According to r2SCAN, Y3RuIr2In2Sn (Amm2) has a nearest-neighbour bond length d(Ru–Sn) of 2.68 Å, a nearest-neighbour bond length d(Ru–In) of 2.77 Å, a nearest-neighbour bond length d(Ir–Sn) of 2.82 Å and a nearest-neighbour bond length d(Y–Ir) of 2.98 Å.
At the r2SCAN level, Nb2VCo3 (P63/mmc) shows a shortest Co–Co bond length of 2.37 Å, a nearest-neighbour bond length d(V–Co) of 2.40 Å and a nearest-neighbour bond length d(Nb–Co) of 2.76 Å.
At the r2SCAN level, Li2PaPuO6 (R-3) shows a nearest-neighbour bond length d(Li–O) of 1.95 Å, a nearest-neighbour bond length d(Pu–O) of 2.14 Å and a nearest-neighbour bond length d(Pa–O) of 2.18 Å.
At the r2SCAN level, La2MgZnSe5 (Cmc21) shows a nearest-neighbour bond length d(Zn–Se) of 2.41 Å, a nearest-neighbour bond length d(Mg–Se) of 2.66 Å and a nearest-neighbour bond length d(La–Se) of 3.02 Å.
At the r2SCAN level, GdMn12 (Imm2) shows a shortest Mn–Mn bond length of 2.51 Å and a nearest-neighbour bond length d(Gd–Mn) of 3.14 Å.
According to r2SCAN, ScRh2Si2 (I4/mmm) has a shortest Si–Si bond length of 2.34 Å, a nearest-neighbour bond length d(Rh–Si) of 2.36 Å and a nearest-neighbour bond length d(Sc–Si) of 3.04 Å.
According to r2SCAN, PbPa2MoO8 (Cmmm) has a nearest-neighbour bond length d(Mo–O) of 2.01 Å, a nearest-neighbour bond length d(Pa–O) of 2.15 Å and a nearest-neighbour bond length d(Pb–O) of 2.37 Å.
According to r2SCAN+rVV10, K3BS3 (P21/c) has a nearest-neighbour bond length d(B–S) of 1.83 Å, a nearest-neighbour bond length d(K–B) of 3.03 Å and a nearest-neighbour bond length d(K–S) of 3.13 Å.
According to r2SCAN, La2Pd8As (Amm2) has a nearest-neighbour bond length d(Pd–As) of 2.35 Å, a shortest Pd–Pd bond length of 2.68 Å and a nearest-neighbour bond length d(La–Pd) of 3.00 Å.
According to r2SCAN, Ti5AgZn6 (Immm) has a nearest-neighbour bond length d(Ti–Zn) of 2.71 Å and a nearest-neighbour bond length d(Ag–Zn) of 2.72 Å.
According to r2SCAN+rVV10, Cs2AuCl5 (I4mm) has a nearest-neighbour bond length d(Au–Cl) of 2.32 Å and a nearest-neighbour bond length d(Cs–Cl) of 3.57 Å.
At the r2SCAN level, Y3NiSn3Ge2 (P-62m) shows a nearest-neighbour bond length d(Ni–Sn) of 2.73 Å, a nearest-neighbour bond length d(Sn–Ge) of 2.91 Å and a nearest-neighbour bond length d(Y–Ni) of 2.97 Å.
According to r2SCAN, Au8GeSb2 (C2/m) has a nearest-neighbour bond length d(Au–Ge) of 2.64 Å and a nearest-neighbour bond length d(Au–Sb) of 2.73 Å.
According to r2SCAN+U, quadruple perovskite GdCu3Mn4O12 has a nearest-neighbour bond length d(Mn–O) of 1.92 Å, a nearest-neighbour bond length d(Cu–O) of 1.96 Å and a nearest-neighbour bond length d(Gd–O) of 2.53 Å.
At the r2SCAN+rVV10 level, Cs2CdBrCl3 (Immm) shows a nearest-neighbour bond length d(Cd–Cl) of 2.61 Å, a nearest-neighbour bond length d(Cd–Br) of 2.72 Å and a nearest-neighbour bond length d(Cs–Cl) of 3.41 Å.
At the r2SCAN level, Sc2MnSi3 (P63/mmc) shows a nearest-neighbour bond length d(Mn–Si) of 2.48 Å and a nearest-neighbour bond length d(Sc–Si) of 2.85 Å.
According to r2SCAN+rVV10, La6PSe5 (C2/m) has a nearest-neighbour bond length d(La–P) of 2.94 Å and a nearest-neighbour bond length d(La–Se) of 3.04 Å.
According to r2SCAN, YCu2Se3 (C2/m) has a nearest-neighbour bond length d(Cu–Se) of 2.38 Å and a nearest-neighbour bond length d(Y–Se) of 2.76 Å.
At the r2SCAN+U level, MgMn2V2O8 (Amm2) shows a nearest-neighbour bond length d(V–O) of 1.65 Å, a nearest-neighbour bond length d(Mg–O) of 1.95 Å and a nearest-neighbour bond length d(Mn–O) of 2.09 Å.
At the r2SCAN+rVV10 level, LiEuGdTe3 (C2/m) shows a nearest-neighbour bond length d(Li–Te) of 2.77 Å, a nearest-neighbour bond length d(Gd–Te) of 3.07 Å and a nearest-neighbour bond length d(Eu–Te) of 3.29 Å.
At the r2SCAN level, ScMgAg3 (Cmcm) shows a nearest-neighbour bond length d(Mg–Ag) of 2.85 Å and a nearest-neighbour bond length d(Sc–Ag) of 2.87 Å.
At the r2SCAN+U+rVV10 level, Cs3Fe2Br8 (C2/m) shows a nearest-neighbour bond length d(Fe–Br) of 2.39 Å and a nearest-neighbour bond length d(Cs–Br) of 3.50 Å.
At the r2SCAN level, Li4TiTcO6 (C2) shows a nearest-neighbour bond length d(Ti–O) of 1.96 Å, a nearest-neighbour bond length d(Tc–O) of 2.01 Å and a nearest-neighbour bond length d(Li–O) of 2.06 Å.
At the r2SCAN level, Au4Si (C2221) shows a nearest-neighbour bond length d(Au–Si) of 2.47 Å.
At the r2SCAN+rVV10 level, C26H26Br2CuN6O2S2 (P-1) shows a nearest-neighbour bond length d(N–H) of 1.03 Å, a nearest-neighbour bond length d(H–C) of 1.08 Å, a nearest-neighbour bond length d(C–O) of 1.25 Å, a nearest-neighbour bond length d(N–C) of 1.34 Å, a shortest C–C bond length of 1.38 Å and a nearest-neighbour bond length d(C–S) of 1.75 Å.
According to r2SCAN, Rh13Al2 (P-1) has a nearest-neighbour bond length d(Rh–Al) of 2.63 Å and a shortest Rh–Rh bond length of 2.64 Å.
According to r2SCAN, Sc3Ru4Sb (R-3m) has a nearest-neighbour bond length d(Ru–Sb) of 2.70 Å and a nearest-neighbour bond length d(Sc–Ru) of 2.70 Å.
According to r2SCAN, Tl4CaCdO8 (R3m) has a nearest-neighbour bond length d(Tl–O) of 2.19 Å, a nearest-neighbour bond length d(Ca–O) of 2.23 Å and a nearest-neighbour bond length d(Cd–O) of 2.30 Å.
At the r2SCAN level, Hf2ZrIn3 (Cmmm) shows a shortest Hf–Hf bond length of 3.09 Å, a shortest In–In bond length of 3.11 Å and a nearest-neighbour bond length d(Zr–In) of 3.13 Å.
According to r2SCAN, Hf2Ta3Ru (P63/mmc) has a nearest-neighbour bond length d(Ta–Ru) of 2.66 Å and a nearest-neighbour bond length d(Hf–Ta) of 3.07 Å.
According to r2SCAN, Ca2AgZn (P21/m) has a nearest-neighbour bond length d(Ag–Zn) of 2.69 Å and a nearest-neighbour bond length d(Ca–Ag) of 3.16 Å.
At the r2SCAN level, Ag(O2)F (C2221) shows a shortest O–O bond length of 1.24 Å, a nearest-neighbour bond length d(Ag–O) of 2.28 Å and a nearest-neighbour bond length d(Ag–F) of 2.33 Å.